barium iridium copper germanide (Ba$_{2}$IrCuGe$_{2}$) [P2$_{1}$] was studied in DFT-PBE, where its volume of the unit cell equals 310.9 Å³ and its number of formula units Z equals 2.